r²SCAN+D3(BJ) gives Sr$_{3}$SSe$_{2}$ (space group P-3m1, #164) a conventional cell volume (Z = 1) of 175.3 Å³.